{"compound": "Rb2CaF4", "space_group": "I4/mmm", "method": "PET-MAD-S 1.6 (machine-learned potential)", "c44 [GPa]": 14.09, "Poisson's ratio (Voigt–Reuss–Hill average)": 0.285, "vL (polycrystal) [km s⁻¹]": 4.451, "transverse elastic wave velocity in the polycrystal [km s⁻¹]": 2.441, "elastic-constant Debye temperature TD [K]": 300.4}
{"compound": "AgBS2O8", "space_group": "P4/ncc", "method": "r²SCAN", "shear elastic modulus [GPa]": 13.3, "elastic modulus [GPa]": 35.8, "Poisson coefficient": 0.35, "theoretical density [g/cm^3]": 3.75, "bulk modulus −V(∂P/∂V) [GPa]": 38.8, "universal anisotropy": 3.6}
{"compound": "YTa3O6", "space_group": "P63/mcm", "method": "HSE", "computed direct band gap [eV]": 2.24, "computed electronic band gap Eg with SOC included [eV]": 2.07}
{"compound": "ScZrInGa", "space_group": "P4mm", "method": "r²SCAN", "gallium electric field gradient (Vzz) [×10²¹ V/m²]": -9.96, "(Vxx − Vyy)/Vzz at the Ga site": 0.00, "size of the Ga NMR quadrupolar coupling CQ [MHz]": 41.2, "highest Ga NQR frequency [MHz]": 20.6}
{"compound": "PbO", "space_group": "P4/nmm", "method": "B3LYP", "remark": "it relaxed far from the starting structure", "E_form [eV atom⁻¹]": -1.22, "expt.": "formation enthalpy = -218.99 kJ/mol (red, 298 K)"}
{"compound": "BiAlF6", "space_group": "R-3", "system": "at 12 GPa", "method": "PBEsol+D3", "frequency of the lowest Γ-point optical mode (negative values denote imaginary frequencies) [cm-1]": 89.76}
{"compound": "Cu6Zn2Ga", "space_group": "C2/m", "method": "r²SCAN", "imaginary part of the dielectric constant due to interband transitions at 0.5 eV": 46, "imaginary part of the dielectric constant due to interband transitions at 0.75 eV": 22, "imaginary part of the dielectric constant due to interband transitions at 1 eV": 15, "imaginary part of the dielectric constant due to interband transitions at 1.25 eV": 9.9, "imaginary part of the dielectric constant due to interband transitions at 1.5 eV": 6.3, "imaginary part of the dielectric constant due to interband transitions at 2 eV": 6.4}
{"compound": "K2CaYbBi2", "space_group": "P-4m2", "method": "r2SCAN+rVV10", "dNN(Ca–Bi) [angstrom]": 3.19, "dNN(Yb–Bi) [angstrom]": 3.19, "dNN(K–Bi) [angstrom]": 3.57}
{"compound": "MgGa2Se4", "space_group": "I-4", "system": "at 300 kelvin", "method": "r2SCAN+rVV10", "percentage ratio of third-order to harmonic forces under classical thermal sampling": 18, "4ph percentage of the scattering rate of heat-carrying modes": 7, "percentage contribution of tunneling to thermal conductivity": 1}
{"compound": "Ba2Hf3O8", "space_group": "C2/m", "method": "r²SCAN", "computed direct band gap [eV]": 4.73, "computed electronic band gap Eg with SOC included [eV]": 4.68}
{"compound": "C16H14OS", "space_group": "Pc", "method": "r2SCAN+rVV10", "single-crystal elastic constant C11 [GPa]": 16.9, "single-crystal elastic constant C12 [GPa]": 8.4, "single-crystal elastic constant C13 [GPa]": 10.1, "single-crystal elastic constant C22 [GPa]": 15.7, "single-crystal elastic constant C23 [GPa]": 10.0, "single-crystal elastic constant C33 [GPa]": 15.2}
{"compound": "CoTiS2", "space_group": "Pnma", "method": "r²SCAN", "net spin moment [μB/atom]": 0.00}